DFT results

PBEsol+DMFT predicts that rhombohedral Ni2Mo3V3 (R32, No. 155) has an electronic specific heat coefficient of 40.648 mJ/(mol K²).
DFT (r2SCAN) gives monoclinic Cu2Nd4O7 (C2/m, No. 12) a CV,m at 50 K of 64 J/(mol K), a CV,m at 100 K of 143 J/(mol K), a CV,m at 200 K of 233 J/(mol K), a CV,m at 298 K of 273 J/(mol K), a CV,m at 600 K of 309 J/(mol K) and a CV,m at 1000 K of 318 J/(mol K).
DFT (r2SCAN) predicts that tetragonal Au2RhY (I-4m2, No. 119) has an energy above the convex hull of 45 meV/atom, an atomisation energy per atom of 4.76 eV/atom, a DOS at EF of 0.36 per eV per atom, a band value of the electronic specific heat coefficient of 3.40 mJ/(mol K²), a volumetric mass density of 13.26 g/cm3 and a formation enthalpy with spin-orbit coupling of -0.671 eV/atom.
DFT (r2SCAN) predicts that orthorhombic Rh4NiV5 (Pmmm, No. 47) has an energy above the convex hull of 48 meV/atom, an atomisation energy per atom of 5.33 eV/atom, a DOS at EF of 0.85 per eV per atom, a band value of the electronic specific heat coefficient of 20.1 mJ/(mol K²) and a volumetric mass density of 9.13 g/cm3.